Simulation summary

At the r2SCAN+rVV10 level, Sr2P2S6 in R-3, rhombohedral shows a unit-cell volume (hexagonal axes) of 725.7 Å³ and a number of formula units Z of 3.
According to r²SCAN, Y6GeP2Se3 in C2/m, monoclinic has a unit-cell volume of 575.0 Å³ and a number of atoms in the cell of 24.
At the HSE12s level, the Sr-Au-Al-Ga compound Sr4Au6AlGa in Fmm2, orthorhombic shows a unit-cell volume (48 atoms) of 1241 Å³.
According to LDA, the calcium tin antimonide Ca2SnSb in Amm2, orthorhombic has a unit-cell volume of 223.5 Å³ and a number of atoms in the cell of 8.
At the r²SCAN level, Ti3FeIr2Ga2Al in Amm2 shows a unit-cell volume (Z = 4) of 529.2 Å³.
According to rVV10, WSnTe4 in P3m1 has a unit-cell volume of 181.1 Å³ and a number of formula units Z of 1.
At the HISS+SOC level, rock-salt hafnium nitride shows a unit-cell volume of 91.62 Å³ and a number of formula units Z of 4.
At the r2SCAN+D3(BJ) level, CdHg4SeTe4 in R3m shows a unit-cell volume (hexagonal axes) of 1008 Å³, a number of atoms in the cell of 30 and a volume per atom of 33.59 Å³.
According to PBEsol, NiAs-type chromium monotelluride has a unit-cell volume (Z = 2) of 83.44 Å³.
At the r²SCAN level, LaSeO3F in P-1, triclinic shows a unit-cell volume of 233.8 Å³, a number of atoms in the cell of 12 and a volume per atom of 19.48 Å³.
At the r²SCAN level, LaRu2IrB2 in Cmmm shows a unit-cell volume (12 atoms) of 163.4 Å³ and a volume per atom of 13.62 Å³.
According to r²SCAN, the Co-Pt-Zn compound Co2Pt2Zn in I4/mmm, tetragonal has a unit-cell volume (10 atoms) of 132.0 Å³.